tetragonal Ge1 Ni1 Zr1 [P4/nmm, No. 129], As atom occupying a Ge lattice site (As_Ge), 1/8 substitution / DFT-LDA / DOS within ~0.4 eV of EF: 0.561 states/eV per atom
rhombohedral Cd1 Gd3 O1 [R-3m, No. 166], -3% uniaxial deformation along [0001], cell otherwise fixed / HSE06 hybrid DFT / DOS within ~0.4 eV of EF: 0.470 states/eV per atom / maximum atom-resolved spin moment: 7.075 μB
monoclinic Mo1 Ni2 Ru2 Si6 Ta1 [Cm, No. 8], +3% uniaxial deformation along [001], cell otherwise fixed / GGA-PBEsol / DOS within ~0.4 eV of EF: 0.410 states/eV per atom / strain-induced change in total energy: 9.267 meV atom⁻¹ / applied uniaxial stress (σ > 0 for tension): 6.744 GPa
orthorhombic Al6 Ga3 Hf2 Zr1 [Fmmm, No. 69], at p = 6 GPa / GGA-PBEsol / DOS within ~0.4 eV of EF: 0.304 states/eV per atom
cubic indium(II) telluride (InTe) [Fm-3m, No. 225] / DFT-LDA / DOS within ~0.4 eV of EF: 0.454 states/eV per atom
monoclinic As1 In1 Zr2 [Cm, No. 8] / r2SCAN meta-GGA / DOS within ~0.4 eV of EF: 0.492 states/eV per atom
Zr2Ti2VC5 [R-3m] / DFT-LDA / DOS within ~0.4 eV of EF: 0.272 states/eV per atom
hexagonal Rh3 W1 [P6_3/mmc, No. 194], Sr atom occupying a Rh lattice site (Sr_Rh), 5.56% Sr doping / r2SCAN+SOC / DOS within ~0.4 eV of EF: 0.741 states/eV per atom
trigonal Cr8 Nb3 W1 [P3m1, No. 156] / HSE06 hybrid DFT / DOS within ~0.4 eV of EF: 0.701 states/eV per atom
orthorhombic Ba4 P1 Sb1 [Cmcm, No. 63] / DFT-LDA (remark: doubtful) / DOS within ~0.4 eV of EF: 0.643 states/eV per atom
D022 HfGa3 [I4/mmm], Sn substituting for Ga (site 2 of 2), 1 in 27 / GGA-PBEsol / DOS within ~0.4 eV of EF: 0.264 states/eV per atom
orthorhombic As1 Mo1 P1 [Pca2_1, No. 29], (001) biaxial strain, ε = +2% / DFT-LDA / DOS within ~0.4 eV of EF: 0.278 states/eV per atom